Calculations on Co3InLa6 (space group P21/m, monoclinic) with DFT-r2SCAN yield a principal EFG component V_zz at the In site of 15.0 ×10²¹ V/m², an asymmetry parameter of the electric field gradient at In of 0.34, a magnitude of the In quadrupole coupling constant of 281 MHz and a highest In NQR frequency of 46.4 MHz.

Calculations on SrPd4Si4 (space group I4/m) with DFT-r2SCAN yield a principal EFG component V_zz at the Sr site of 7.33 ×10²¹ V/m², an asymmetry parameter of the electric field gradient at Sr of 0.00, a magnitude of the Sr quadrupole coupling constant of 54.0 MHz, a highest Sr NQR frequency of 9.00 MHz, a principal EFG component V_zz at the Pd site of 7.88 ×10²¹ V/m² and an asymmetry parameter of the electric field gradient at Pd of 0.33.

Calculations on CaP2Zr (space group R-3m, rhombohedral) with DFT-r2SCAN yield a principal EFG component V_zz at the Ca site of -0.20 ×10²¹ V/m², an asymmetry parameter of the electric field gradient at Ca of 0.00, a magnitude of the Ca quadrupole coupling constant of 0.193 MHz, a highest Ca NQR frequency of 0.041 MHz, a principal EFG component V_zz at the Zr site of -1.84 ×10²¹ V/m² and an asymmetry parameter of the electric field gradient at Zr of 0.00.

Calculations on Zr3Co (space group Pnma) with DFT-r2SCAN yield a principal EFG component V_zz at the Co site of 7.78 ×10²¹ V/m², an asymmetry parameter of the electric field gradient at Co of 0.26, a magnitude of the Co quadrupole coupling constant of 79.0 MHz and a highest Co NQR frequency of 16.8 MHz.

Calculations on Au4Y2Zn (space group C2/m, monoclinic) with DFT-r2SCAN yield a principal EFG component V_zz at the Y site of 5.53 ×10²¹ V/m², an asymmetry parameter of the electric field gradient at Y of 0.09, a principal EFG component V_zz at the Zn site of -8.07 ×10²¹ V/m², an asymmetry parameter of the electric field gradient at Zn of 0.08, a magnitude of the Zn quadrupole coupling constant of 23.8 MHz and a highest Zn NQR frequency of 7.13 MHz.

Calculations on Rb2In2B2P4O16(OH)2 (space group P-1) with DFT-r2SCAN yield a principal EFG component V_zz at the B site of 0.28 ×10²¹ V/m², an asymmetry parameter of the electric field gradient at B of 0.30, a magnitude of the B quadrupole coupling constant of 0.271 MHz and a highest B NQR frequency of 0.138 MHz.

With DFT-r2SCAN, we obtain for TaW (space group Cmme, orthorhombic) a principal EFG component V_zz at the Ta site of 4.82 ×10²¹ V/m², an asymmetry parameter of the electric field gradient at Ta of 0.07, a magnitude of the Ta quadrupole coupling constant of 370 MHz, a highest Ta NQR frequency of 79.2 MHz, a principal EFG component V_zz at the W site of 2.38 ×10²¹ V/m² and an asymmetry parameter of the electric field gradient at W of 0.72.

With DFT-r2SCAN, we obtain for Cu4Pd2Sr3 (space group C2/m, monoclinic) a principal EFG component V_zz at the Pd site of 5.91 ×10²¹ V/m², an asymmetry parameter of the electric field gradient at Pd of 0.19, a magnitude of the Pd quadrupole coupling constant of 94.4 MHz and a highest Pd NQR frequency of 28.1 MHz.